Within DFT (PBEsol), Rb2ZnNiCl6 in P-3m1 (remark: another spin order may be lower) is found to have a total spin moment of 2.0 μB/formula unit.
Within r2SCAN meta-GGA, BaNb8O14 in Pbam is found to have a total magnetic moment of 0.00 μB per formula unit.
Within r2SCAN meta-GGA, CaTc₄Al₈ in I4/mmm, tetragonal is found to have a total magnetic moment of 0.00 μB/formula unit.
Within r2SCAN+U, 6H hexagonal perovskite Ba₃Cr₂MoO₉ is found to have a magnetic moment of 0.00 μB/formula unit.
Within r2SCAN meta-GGA, Ti₂RuIr in Fm3̄m, cubic is found to have a total magnetic moment of 0.2 μB/formula unit.
Ta₂WVS₈ in Pmm2, orthorhombic was studied in r2SCAN+D3(BJ) (remark: another spin order may be lower), where its net magnetic moment equals 1.97 μB/formula unit.
Within r2SCAN meta-GGA, KInAt4 in Pnna is found to have a magnetic moment of 0.00 μB/formula unit.
Within r2SCAN meta-GGA, Ca3Mn2O7 in Cmc21 is found to have a magnetic moment per formula unit of 0.00 μB.
Bi₂CrS₄ in P2₁/m, monoclinic was studied in r2SCAN+rVV10 (remark: the magnetic order is undecided), where its magnetic moment per formula unit equals 0.62 μB.
Within r2SCAN meta-GGA, Ca2AgZn3 in Cm is found to have a total spin moment per formula unit of 0.00 μB.
Within r2SCAN+rVV10, BaOsO4Br in C2/m is found to have a net magnetic moment of 0.00 μB/formula unit.
Ba₂CrS₄ in P2₁/m, monoclinic was studied in r2SCAN meta-GGA, where its magnetic moment equals 2.00 μB/formula unit.
Within r2SCAN+rVV10, zinc-blende GaP in F-43m is found to have a total spin moment per formula unit of 0.00 μB.
Within r2SCAN meta-GGA, monoclinic bismuth chromite is found to have a magnetic moment of 0.00 μB per formula unit.
Within r2SCAN meta-GGA, Suzuki phase Li₆MgF₈ is found to have a magnetic moment of 0.00 μB/formula unit.
Within r2SCAN meta-GGA, Y2Ir in Fm-3m is found to have a total spin moment per formula unit of 0.00 μB.
Within r2SCAN meta-GGA, Ta₂Mn₂IrRh₃ in Fmmm, orthorhombic (remark: doubtful: it relaxed to a cell whose proportions differ from the given one's by over 8%; another spin order may be lower) is found to have a net magnetic moment of 7.75 μB/formula unit.
CaTaN2 in R-3m was studied in r2SCAN meta-GGA, where its net magnetic moment equals 0.00 μB per formula unit.
Within r2SCAN+rVV10, CdP₄ (cadmium tetraphosphide) in P2₁/c, monoclinic is found to have a total spin moment of 0.00 μB/formula unit.
MnO₂H in C2/m, monoclinic was studied in r2SCAN meta-GGA, where its total magnetic moment equals 0.00 μB per formula unit.
Ti₄Co₈Sn₃Si in I4/mmm, tetragonal was studied in r2SCAN meta-GGA, where its total spin moment equals 8.0 μB/formula unit.
Within HSE06 hybrid DFT, CeMnCl₆ in P2/c, monoclinic is found to have a magnetic moment per formula unit of 0.00 μB.
Mn₂YBiO₆ in R3, rhombohedral was studied in DFT (PBEsol), where its net magnetic moment equals 8.0 μB/formula unit.
Within r2SCAN meta-GGA, Ca2AuSi2 in C2/m is found to have a total magnetic moment of 0.00 μB per formula unit.